gallium aluminum arsenide (GaAl3As4) in P-43m, no. 215, vacancy on the Al sublattice by r2SCAN with HSE06 band edges (remark: further charges may be stable) => no. of unpaired electrons for defect charge +3 0.00, no. of unpaired electrons for defect charge +1 0.00, no. of unpaired electrons for defect charge -1 2, no. of unpaired electrons for defect charge -2 1, no. of unpaired electrons for defect charge -3 0.00
Na8Ga2O7 in P21/c, N on O's site, site 4e at 0.4 0.7 0.72 by r2SCAN with HSE06 band edges => no. of unpaired electrons for defect charge +2 1, no. of unpaired electrons for defect charge +1 0.00, no. of unpaired electrons for defect charge 0 1, no. of unpaired electrons for defect charge -1 0.00
Lu2Ge2O7 (lutetium digermanate) in P-1, no. 2, vacancy on the Lu sublattice, lattice site 2i, frac. coords [0.23, 0.45, 0.24] by r2SCAN with HSE06 band edges (remark: further charges may be stable) => no. of unpaired electrons for defect charge +3 0.00, no. of unpaired electrons for defect charge +2 1, no. of unpaired electrons for defect charge +1 0.00, no. of unpaired electrons for defect charge 0 1, no. of unpaired electrons for defect charge -1 2, no. of unpaired electrons for defect charge -2 1
Cu2ZnSiS4 in Pmn21, N on S's site, site 2a at 0 0.68 0.34 by r2SCAN with HSE06 band edges (remark: further charges may be stable) => no. of unpaired electrons for defect charge 0 1, no. of unpaired electrons for defect charge -1 0.00